First-principles data

LaPt2O4 [P42/mmc] by r2SCAN meta-GGA -> width of the clear window above the lowest plasmon 0.64 eV, width of the hyperbolic range of photon energy 1.27 eV, chroma C* 28, lightness L* 43, redness a* 24, yellowness b* -15